First-principles data

With r²SCANh, we obtain for Mn₄Nb₂O₉ (manganese niobium oxide) (P-3c1) a unit cell volume of 346.2 Å³, a number of atoms in the cell of 30 and a volume per atom of 11.54 Å³. Calculations on Ti₂Se₃ (titanium selenide) (R-3c) with PET-OMat-S (machine-learned potential) yield a unit cell volume (hexagonal axes, Z = 6) of 625.1 Å³. Calculations on MgTiO₂(OH)₂ (P2₁/c) with r²SCAN+D3 yield a volume of the unit cell (16 atoms) of 129.9 Å³. With PET-OMat-S (machine-learned potential), we obtain for the Ti-Zn-Ga compound TiZnGa (P6₃/mmc) a cell volume of 92.98 Å³ and a number of formula units Z of 2. With r²SCAN+D3(BJ), we obtain for As (P-3m1) a volume of the conventional unit cell of 49.87 Å³ and a number of atoms in the cell of 2. Calculations on cubic dicalcium silicide with BLYP+D3(BJ) yield a unit cell volume (12 atoms) of 345.4 Å³ and a volume per atom of 28.79 Å³. Calculations on Sr₅SSe₄ (I4/mmm) with DFT (r2SCAN) yield a volume of the unit cell of 604.4 Å³ and a number of formula units Z of 2. Calculations on the Co-Al compound CoAl₂ (Fm-3m) with HSEsol yield a volume of the conventional unit cell of 171.2 Å³ and a number of formula units Z of 4. With SevenNet-0 (machine-learned potential), we obtain for CoSb3 (Im-3) a unit-cell volume of 761.1 Å³ and a number of atoms in the cell of 32. Calculations on AuRhO₂ (gold rhodium oxide) (P6₃/mmc) with DFT (PBEsol) yield a unit-cell volume of 101.5 Å³ and a number of formula units Z of 2. With DFT (r2SCAN), we obtain for YInAl (P-6m2) a unit cell volume (3 atoms) of 68.88 Å³. With r²SCAN+rVV10, we obtain for BiNbO4 (C2/c) a cell volume V (24 atoms) of 312.5 Å³ and a volume per atom of 13.02 Å³. With DFT (r2SCAN), we obtain for Mg₂NiO₃ (magnesium nickel oxide) (C2/m) a unit cell volume (24 atoms) of 220.6 Å³. Calculations on the La-Ag-Cu-In compound LaAgCuIn₃ (P-6m2) with PET-MAD-S 1.6 (machine-learned potential) yield a cell volume of 133.8 Å³ and a number of formula units Z of 1. Calculations on Sn₆Se₅S (P-62m) with MACE-MPA-0 (machine-learned potential) yield a unit cell volume (12 atoms) of 331.0 Å³. Calculations on K2CdBr2Cl2 (C2/m) with MS0 yield a unit cell volume (Z = 2) of 435.8 Å³ and a volume per atom of 31.13 Å³. With HSE06+D3, we obtain for K2ZrI6 (R-3) a cell volume V (hexagonal axes) of 1051 Å³ and a number of atoms in the cell of 27. Calculations on Li₂ZnSnSe₄ (lithium zinc tin selenide) (Pc) with DFT (r2SCAN) yield a unit cell volume (16 atoms) of 398.2 Å³ and a volume per atom of 24.89 Å³. With DFT (r2SCAN), we obtain for the Sm-Hg compound SmHg₂ (P6/mmm) a unit-cell volume (Z = 1) of 73.95 Å³ and a volume per atom of 24.65 Å³. With EAM (force field), we obtain for the Zr-Ti-Co-Ag compound Zr₅Ti₃Co₂Ag₆ (I4mm) a cell volume of 584.4 Å³ and a number of formula units Z of 2. With DFT (r2SCAN), we obtain for SrBe₂N₂ (strontium beryllium nitride) (P4/mbm) a conventional cell volume of 120.0 Å³ and a number of atoms in the cell of 10. Calculations on In3BSb4 (P4/mmm) with MS-B86bl yield a volume of the conventional unit cell of 209.6 Å³ and a number of atoms in the cell of 8. With DFT (r2SCAN), we obtain for gallium mononitride (GaN) (R3m) a volume of the unit cell (hexagonal axes, Z = 15) of 341.2 Å³. Calculations on Cr5B3 (I4/mcm) with r²SCANh yield a volume of the unit cell (32 atoms) of 295.7 Å³. Calculations on SbNi₂GaO₆ (R3) with hybrid DFT (HSE06) yield a conventional cell volume (hexagonal axes, 30 atoms) of 307.6 Å³. Calculations on MgZn₄O₅ (magnesium zinc oxide) (R-3m) with MACE-MPA-0 (machine-learned potential) yield a conventional cell volume (hexagonal axes) of 302.4 Å³ and a number of formula units Z of 3. With AM05, we obtain for HfZr₃CN₃ (Pmm2) a unit-cell volume (Z = 1) of 95.08 Å³ and a volume per atom of 11.89 Å³. Calculations on Al₅NP₄ (I-4) with PET-OMAD-S (machine-learned potential) yield a unit cell volume (20 atoms) of 357.4 Å³. Calculations on CsRbLi4AsP (Pmm2) with hybrid DFT (HSE06) yield a volume of the unit cell (8 atoms) of 200.8 Å³. Calculations on WTeO₆ (Pn-3) with r²SCAN+U+rVV10 yield a unit cell volume of 393.6 Å³ and a number of atoms in the cell of 32. Calculations on YBiI6 (R3) with PBE+D3(BJ) yield a conventional cell volume (hexagonal axes, Z = 3) of 1002 Å³. With optB86b-vdW, we obtain for NbTaC₂ (niobium tantalum carbide) (P4/mmm) a conventional cell volume of 44.97 Å³ and a number of atoms in the cell of 4.